formula, space group, functional, result
CaSnO3, I4/mcm, r2SCAN, Vzz(Ca) -4.41 ×10²¹ V/m²; (Vxx − Vyy)/Vzz at the Ca site 0.00; absolute value of eQV_zz/h at the calcium nucleus 4.35 MHz; highest ν_NQR(Ca) 0.933 MHz; Vzz(Sn) 0.72 ×10²¹ V/m²; (Vxx − Vyy)/Vzz at the Sn site 0.00
orthorhombic O4 Zn2 Zr1, Imma, PBEsol, static εr 19.9
TlCrPuO6, P-31c, r2SCAN+U, average Tl Bader charge 1.73 e; average Cr Bader charge 1.91 e; average Pu Bader charge 2.65 e; average O Bader charge -1.05 e
monoclinic Gd1 H2 O4 Y1, Pm, r2SCAN, electron effective mass 0.64 m_e
monoclinic Nb6 Pt1 Ru5, C2/m, r2SCAN, absorptive part of the interband relative permittivity at 0.5 eV 91; absorptive part of the interband relative permittivity at 0.75 eV 48; absorptive part of the interband relative permittivity at 1 eV 42; absorptive part of the interband relative permittivity at 1.25 eV 41; absorptive part of the interband relative permittivity at 1.5 eV 40; absorptive part of the interband relative permittivity at 2 eV 39
tetragonal Cl2 Cu2 O5 Te2, P-4, r2SCAN, electron effective mass 27.00 m_e
orthorhombic S3 Sb1 Sc1, Pnma, r2SCAN+rVV10, cell volume per atom 21.5 Å³ per atom
rhombohedral P1 Te2 Ti2, R-3m, r2SCAN+rVV10, shear modulus 28.1 GPa; tensile modulus 69.9 GPa; Poisson's ratio 0.24; D_calc 5.73 g cm⁻³; B 37.3 GPa; AU 3.0